magnesium hafnate in R-3, #148 was studied in first-order quasi-harmonic phonons in HSE06 (with r²SCAN's k-mesh correction), where its HSE06 volume at room temperature including vibrational effects equals 11.63 Å³/atom and its proportion of the positive thermal expansion contribution cancelled by negative-Grüneisen phonons at room temperature in HSE06 equals 0.00 %.